DFT results

* ErAgW2O8 (space group C2/m): HSE (remark: 4f moments left out) magnetic moment 0.00 μB/formula unit
* Ti2Co2Pd (space group P4/mbm): r²SCAN net moment 0.00 μB/formula unit
* Cr3MnTe4 (space group P2/m): GGA-PBEsol (remark: another spin order may be lower) total spin moment 14.42 μB per formula unit
* VMnB8 (space group C2/m): r²SCAN net magnetic moment 0.00 μB per formula unit
* Rb2TcF7 (space group Pmmn): r²SCAN total spin moment per formula unit 0.00 μB
* Ti2ZrNbO8 (space group C222): r²SCAN (remark: another spin order may be lower) total magnetic moment per formula unit 0.95 μB
* Sc3CoGa2 (space group Pnma): r²SCAN magnetic moment per formula unit 0.00 μB
* Rb5Fe3O6 (space group I-42d): r²SCAN total magnetic moment 3.00 μB/formula unit
* Ge2TaSe4 (space group P-3m1): r2SCAN+rVV10 magnetic moment 0.00 μB per formula unit
* Ti12SnSb3 (space group Pmmm): r²SCAN net moment 10.91 μB/formula unit
* Mn2PtNi5 (space group Pmmm): revPBE (remark: another spin order may be lower) total spin moment per formula unit 9.27 μB
* Ba4ZnCuF12 (space group C2/m): r²SCAN (remark: another spin order may be lower) magnetic moment per formula unit 1.00 μB
* CdZnSe2 (space group P-4m2): r²SCAN total spin moment per formula unit 0.00 μB
* Na2(NO2)(NO3) (space group C2): r²SCAN total magnetic moment 0.00 μB per formula unit
* Na2Si2O5 (space group Pbcm): r²SCAN magnetic moment per formula unit 0.00 μB
* LuZnIn2 (space group P4/mmm): GGA-PBEsol total spin moment per formula unit 0.00 μB
* KHgF3 (space group P4/mmm): r²SCAN net magnetic moment 0.00 μB/formula unit
* Ca2BiI (space group C2/c): r²SCAN total spin moment 0.00 μB/formula unit
* Li2CaGa2 (space group I4/mmm): GGA-PBE net moment 0.00 μB/formula unit
* Ag2CdI4 (space group I-42m): r2SCAN+rVV10 total spin moment 0.00 μB/formula unit
* Mn3Ge (space group I4/mmm): LDA (VWN) magnetic moment 0.82 μB per formula unit
* LaGd2In3 (space group P4/mmm): r²SCAN (remark: another spin order may be lower) magnetic moment 15.16 μB/formula unit
* Zr3AlC2 MAX phase: r²SCAN net moment 0.00 μB/formula unit
* Mg3CdSe4 (space group Pmn21): r2SCAN+rVV10 total magnetic moment 0.00 μB/formula unit